Simulation summary

| Crystal | Space group | Functional | Remark | Result |
|---|---|---|---|---|
| hexagonal rubidium manganese bromide Rb3Mn2Br7 | P63 | r2SCAN+U+rVV10 | the magnetic order is undecided | total magnetic moment 0.00 μB per formula unit |
| monoclinic Re3S3SeTe2 | Cm | HSE06+D3(BJ) | another spin order may be lower | magnetic moment 1.00 μB/formula unit |
| CdMn3Ti2O8 | Imm2 | DFT-HSE06 | - | magnetic moment per formula unit 0.00 μB |
| monoclinic thallium manganese chromium fluoride Tl3Mn2CrF9 | C2/m | r2SCAN+U | - | net moment 0.00 μB/formula unit |
| orthorhombic palladium zinc silicide Pd2ZnSi | Cmcm | DFT-r2SCAN | - | total spin moment 0.00 μB per formula unit |
| trigonal mercury manganese telluride HgMnTe2 | P-3m1 | DFT-PBEsol | doubtful; another spin order may be lower | total magnetic moment per formula unit 2.54 μB |
| tetragonal CoPtCuNi intermetallic | P4mm | SCAN | another spin order may be lower | total spin moment per formula unit 2.8 μB |
| magnesite (MgCO3) | - | DFT-r2SCAN | - | total magnetic moment 0.00 μB per formula unit |
| trigonal Y2Rh3In intermetallic | P-3m1 | DFT-r2SCAN | - | magnetic moment per formula unit 0.00 μB |
| NaUPd6 | P4/mmm | DFT-r2SCAN | - | net moment m per formula unit 1.78 μB |
| YVO4 | I41/amd | r2SCAN+rVV10 | - | net moment per formula unit 0.00 μB |
| TaMo4 | I4/m | DFT-r2SCAN | - | net moment m per formula unit 0.00 μB |
| cubic perovskite SrSiO3 | - | DFT-r2SCAN | - | magnetic moment per formula unit 0.00 μB |
| tetragonal Mg3W5Ag2 intermetallic | P4/nmm | DFT-r2SCAN | - | total magnetic moment per formula unit 0.00 μB |
| InSb2S3 | P-3m1 | r2SCAN+rVV10 | - | total magnetic moment 0.00 μB/formula unit |
| trigonal iron gallium selenide FeGa2Se4 | P-3m1 | r2SCAN+rVV10 | the magnetic order is undecided | magnetic moment 0.00 μB per formula unit |
| Y2Mn2O5 | Pnnm | DFT-HSE06 | - | magnetic moment 0.00 μB/formula unit |
| monoclinic Bi8Y7Ca8SbSe32 | C2/m | HSEsol | - | total magnetic moment 0.00 μB per formula unit |
| Nb2Be2Si | Fdd2 | DFT-r2SCAN | - | net magnetic moment 0.00 μB per formula unit |
| monoclinic hafnium titanium oxide HfTi2O6 | P21/c | DFT-HSE06 | - | net magnetic moment 0.00 μB per formula unit |
| tetragonal Pu5AgHg2 intermetallic | I4/mcm | DFT-r2SCAN | the magnetic order is undecided | total spin moment per formula unit 0.00 μB |
| tetragonal Mn5Al4Bi intermetallic | P4/nmm | DFT-r2SCAN | the magnetic order is undecided | magnetic moment 0.00 μB/formula unit |
| orthorhombic Mn3Al2Sn intermetallic | Cmmm | DFT-PBEsol | another spin order may be lower | magnetic moment 6.87 μB per formula unit |
| orthorhombic EuPtAl3 intermetallic | Fmm2 | PBEsol+U | another spin order may be lower | total magnetic moment 7.08 μB per formula unit |
| Sc2CrN3 | I4/mmm | rVV10 | not the ground state | total spin moment 2.79 μB per formula unit |
| tetragonal lanthanum manganese zinc nitride La6MnZnN2 | I4/mmm | DFT (LDA) | another spin order may be lower | total magnetic moment per formula unit 3.37 μB |
| monoclinic GaSiI3 | P21/m | r2SCAN+rVV10 | - | magnetic moment 0.00 μB/formula unit |
| tetragonal cadmium cobalt sulfide CdCoS2 | I-42d | r2SCAN+rVV10 | - | total spin moment per formula unit 0.00 μB |
| triclinic manganese fluoride MnF6 | P-1 | r2SCAN+U+rVV10 | - | net magnetic moment 1.00 μB/formula unit |
| tetragonal niobium technetium nitride NbTcN | P4/mmm | DFT-r2SCAN | - | magnetic moment 0.00 μB per formula unit |
| tetragonal Be2CuBS4 | I-42m | DFT-r2SCAN | - | total spin moment per formula unit 0.00 μB |
| tetragonal nickel aluminum selenide Ni5AlSe | P4/mmm | DFT-r2SCAN | - | net magnetic moment 0.00 μB/formula unit |